First-principles data

Crystal & Space group & Case & Theory & Remark & Result \\
\hline
rhombohedral AcScF6 & No. 148 & fluorine interstitial & r2SCAN with HSE06 band edges & - & zero phonon line (electron capture at charge 0) 6.70 eV; relaxation energy (electron capture at charge 0) 3.21 eV; mean phonon energy (electron capture at charge 0) 51 meV; emission peak if radiative (electron capture at charge 0) 3.49 eV; emission width at 300 K (electron capture at charge 0) 1.10 eV \\
orthorhombic Ba2CuAl & No. 38 & - & r2SCAN meta-GGA & - & states at the Fermi level per eV per atom of its element (Ba 5d) 0.79; states at the Fermi level per eV per atom of its element (Cu 3d) 0.080; states at the Fermi level per eV per atom of its element (Al 3p) 0.74 \\
cubic Ca6TiO8 & No. 225 & - & HSE06 hybrid DFT & - & calculated widest gap near the Fermi level 5.177 eV; calculated gap between filled and empty levels 5.177 eV \\
HfVSb & I4/mmm & +1% biaxial strain in the (110) plane, other dimensions held & r2SCAN meta-GGA & - & density of states within about 0.2 eV of the Fermi level 0.523 states/eV per atom; energy relative to the unstrained cell 4.289 meV/atom; mean in-plane stress, positive in tension 3.457 GPa \\
tetragonal ScMnCo2C & No. 123 & - & vdW-DF & - & net magnetic moment 0.4 μB per atom \\
V2CP MAX phase(10-10) & No. 194 & - & RPBE & - & adsorption energy of N by RPBE 0.18 eV \\
a-ZnO–Ga2O3 (68.4 mol% ZnO, 31.6 mol% Ga2O3) & - & - & r2SCAN with HSE06's shift & a learned potential made the glass & refractive index at 633 nm 1.935 \\
rhombohedral CrGeF6 & No. 148 & - & HSE06 hybrid DFT & - & net magnetic moment 0.5 μB per atom \\
monoclinic ordered Sn0.5Ge0.5Te & No. 8 & indium-on-tin substitution (site 3 of 4), substitution level 1/12 & r2SCAN+rVV10+SOC & doubtful: it includes the strain energy of another functional's geometry & substitution energy -0.1 eV \\
Mg2Zn2Ga3 & C2/m & - & r2SCAN meta-GGA & - & electrons per atom (filled shells, Zn 3d) 10; band centre from the Fermi level (filled shells, Zn 3d) -7.85 eV; electrons per atom (filled shells, Ga 4s) 1.4; band centre from the Fermi level (filled shells, Ga 4s) -5.89 eV; electrons per atom (filled shells, Ga 4p) 2.6; band centre from the Fermi level (filled shells, Ga 4p) -3.68 eV \\
tetragonal TaAgZn2 & No. 123 & - & r2SCAN meta-GGA & - & wavelength (dip in reflectance) 420 nm; reflectance (dip in reflectance) 42 % \\
rhombohedral Y8PTe4S3 & No. 166 & - & r2SCAN+rVV10 & - & interband ε2 (3 eV) 4.6; interband ε2 (5 eV) 8.1 \\